Simulation summary

According to DFT (r2SCAN), LiPaAsO in P4/nmm has a Pa 6d PDOS at E_F (states/eV/Pa atom) of 0.11, a Pa 5f PDOS at E_F (states/eV/Pa atom) of 1.01, an As 4s PDOS at E_F (states/eV/As atom) of 0.002, an As 4p PDOS at E_F (states/eV/As atom) of 0.055 and an O 2p PDOS at E_F (states/eV/O atom) of 0.009. At the MACE-MPA-0 (machine-learned potential) level, Ta4NbGa3 in I4/mmm shows a mean atomic volume of 16.9 Å3/atom. According to DFT (r2SCAN), monoclinic AgGaSi₂As₂P₂ in C2 has a formation enthalpy of -0.19 eV/atom. According to DFT (r2SCAN), monoclinic Mg₃Be₂(CN₂)₅ in C2/m has a mean atomic volume of 11.7 Å3/atom. According to r2SCAN with HSE06 band edges, interstitial O in alpha-ZnP2O6 in C2/c (remark: further charges may be stable) has a ZPL of the conduction-band-to-defect transition (initial charge state 0) of 3.80 eV. At the DFT (r2SCAN) level, AuZn12Ga6 in R-3 shows a 4p orbital population per Ga atom (occupied states) of 3.0 and a normalized first moment of the occupied Ga 4p projected density of states about E_F of -3.63 eV. According to r2SCAN+rVV10, Cmcm CaAg(010) on F-43m SiC(110) (remark: this method failed a lab check: work of separation) has a work per unit area to separate the interface into two free surfaces of 1.86 J/m². At the DFT (r2SCAN) level, hexagonal gallium(III) oxide in P6₃/mmc shows a K_0 of 216 GPa. In the lab, Ga2O3 (β, C2/m) shows a bulk modulus of 202 GPa.